{"compound": "Cu₂GeSSe₂", "space_group": "Cmc2₁, #36", "method": "r2SCAN", "volume of the conventional unit cell (24 atoms) [Å³]": 489.6}
{"compound": "IrCuB", "space_group": "Fdd2, #43", "method": "r2SCAN", "cell volume V [Å³]": 561.1, "number of formula units Z": 16, "volume per atom [Å³]": 11.69}
{"compound": "BeMg4SSe4", "space_group": "R3m", "method": "PET-OMat-S (machine-learned potential)", "unit-cell volume (hexagonal axes) [Å³]": 726.3, "number of formula units Z": 3}
{"compound": "Y2O2Se", "space_group": "P-3m1", "method": "r2SCAN", "unit cell volume [Å³]": 86.60, "number of atoms in the cell": 5}
{"compound": "RbTlH₂S₂", "space_group": "Pm, #6", "method": "HSE06", "conventional cell volume (6 atoms) [Å³]": 155.3}
{"compound": "La₅InSe₄", "space_group": "I4/m, #87", "method": "PBEsol", "volume of the unit cell (20 atoms) [Å³]": 571.3, "volume per atom [Å³]": 28.57}
{"compound": "paraelectric LiTaO₃", "method": "PBEsol", "unit cell volume (hexagonal axes) [Å³]": 319.0, "number of formula units Z": 6}
{"compound": "Zr₃TiO₈", "space_group": "C222, #21", "method": "rigid-ion Morse (force field)", "conventional cell volume [Å³]": 325.3, "number of formula units Z": 2}
{"compound": "SiO₂", "space_group": "I4₁/amd, #141", "method": "non-SCC DFTB (tight binding)", "conventional cell volume (Z = 4) [Å³]": 98.16}
{"compound": "LaOBr", "space_group": "P4/nmm, #129", "method": "r2SCAN", "volume of the unit cell (6 atoms) [Å³]": 131.1, "volume per atom [Å³]": 21.85}
{"compound": "W3MoC4", "space_group": "P-6m2", "method": "r2SCAN", "unit cell volume [Å³]": 83.20, "number of formula units Z": 1, "volume per atom [Å³]": 10.40}
{"compound": "Ca₃Pd₅Zn₆", "space_group": "Pmmn, #59", "method": "r2SCAN", "cell volume V [Å³]": 504.3, "number of atoms in the cell": 28}
{"compound": "CoPt₅Ni₄", "space_group": "P4/mmm, #123", "method": "EAM (force field)", "cell volume [Å³]": 126.6, "number of formula units Z": 1}
{"compound": "TiGe", "space_group": "F4̄3m, #216", "method": "SevenNet-l3i5 (machine-learned potential)", "volume of the unit cell [Å³]": 206.6, "number of formula units Z": 4}
{"compound": "Ba₂FeCd", "space_group": "R3m, #160", "method": "r2SCAN", "unit cell volume (hexagonal axes) [Å³]": 504.0, "number of atoms in the cell": 12}
{"compound": "CdZn₂Se₃", "space_group": "I4̄m2, #119", "method": "PET-OMAD-S (machine-learned potential)", "unit cell volume (Z = 2) [Å³]": 290.1}
{"compound": "half-Heusler TiCoSb", "method": "optB88-vdW", "unit cell volume [Å³]": 204.1, "number of atoms in the cell": 12}
{"compound": "Ta2TiN3", "space_group": "Cm", "method": "r2SCAN", "volume of the conventional unit cell [Å³]": 125.1, "number of atoms in the cell": 12}
{"compound": "LiMn2Sb2", "space_group": "P-4m2", "method": "r2SCAN", "volume of the conventional unit cell (5 atoms) [Å³]": 128.8}
{"compound": "CaLa₃Sb₂", "space_group": "I4mm, #107", "method": "PBEsol", "cell volume V (Z = 2) [Å³]": 372.1}
{"compound": "SnZnSe₂", "space_group": "P4/mmm, #123", "method": "LDA", "unit cell volume (Z = 1) [Å³]": 80.69, "volume per atom [Å³]": 20.17}
{"compound": "CuAg₂Au", "space_group": "P4/nmm, #129", "method": "r2SCAN", "unit cell volume (8 atoms) [Å³]": 127.0}
{"compound": "BaBi₃O₄SeCl", "space_group": "P4/nmm, #129", "method": "r2SCAN", "unit cell volume [Å³]": 406.0, "number of formula units Z": 2, "volume per atom [Å³]": 20.30}
{"compound": "Na2CrTi2Te6", "space_group": "P-1", "method": "r2SCAN+rVV10", "conventional cell volume [Å³]": 305.7, "number of atoms in the cell": 11}